Computed values

Pt₅Cr (Cmmm, No. 65) | DFT (PBEsol) (remark: other calculations of this phase find no net moment) | magnetic moment per formula unit: 2.45 μB
AlZn₄AgNi₄ (P4/m, No. 83) | r2SCAN+rVV10 | magnetic moment: 0.00 μB/formula unit